DFT results

| crystal | space group | theory | max. atomic-sphere spin moment ms [μB] |
|---|---|---|---|
| LiCr3O8 | C2/m | r2SCAN+U | 2.33 |